Simulation summary

PBEsol+DMFT predicts that Ir₆CrV in P4/mmm has a largest persistent d-electron local moment in the paramagnet of 1.177 μB, a highest instantaneous on-site magnetic moment of the d electrons of 2.303 μB and a quasiparticle mass enhancement factor m*/mb of 1.641.

PBEsol+DMFT gives BaFePtP2 in F222 (-4.5% uniaxial strain along [110]) a largest persistent d-electron local moment in the paramagnet of 0.480 μB, a highest instantaneous on-site magnetic moment of the d electrons of 1.788 μB and a quasiparticle mass enhancement factor m*/mb of 1.302.

PBEsol+DMFT gives RuCuCaGe₂ in I4̄m2 a largest persistent d-electron local moment in the paramagnet of 0.138 μB, a highest instantaneous on-site magnetic moment of the d electrons of 1.444 μB and a quasiparticle mass enhancement factor m*/mb of 1.107.

PBEsol+DMFT predicts that RuNaO₂ in Pnnm has a largest persistent d-electron local moment in the paramagnet of 0.334 μB, a highest instantaneous on-site magnetic moment of the d electrons of 1.386 μB and a quasiparticle mass enhancement factor m*/mb of 1.430.